Simulation summary

r2SCAN+D3(BJ) run on AtO₂Sb (space group #63) finished: cell parameter a = 3.827 Å, unit-cell parameter b = 21.12 Å, c-axis lattice parameter = 3.993 Å, mass per unit volume = 7.485 g/cm³, average nearest-neighbor distance = 2.294 Å, shortest Sb nearest-neighbour distance = 1.943 Å
DFT-r2SCAN run on CsIrO₆U (space group #74) finished: net magnetic moment μ = 0.00 μB/atom
r2SCAN with HSE06 band edges run on Ru₃Ti on an a-ZrO₂ substrate (remark: a learned potential made the glass; doubtful) finished: p-type Schottky barrier height = 3.63 eV
DFT-r2SCAN run on NbO₈RhSr₄ (space group #65) finished: cell volume per atom = 14.1 Å3/atom
r2SCAN+rVV10 run on film of orthorhombic PtSi(101) on orthorhombic As₂O₅(100) finished: shortest film–substrate distance = 1.64 Å, interfacial dipole energy = -1.05 eV
DFT-HSE06 run on Li₄MnO₆W (space group #5) finished: calculated VBM–CBM gap = 2.66 eV
DFT-r2SCAN run on AlSe₈Ti₄ (space group #216) finished: largest magnetic moment from the spin density integrated over an atomic sphere = 0.57 Bohr magnetons
DFT (LDA) run on AsLi₂Rb (space group #225) finished: calculated VBM–CBM gap = 1.33 eV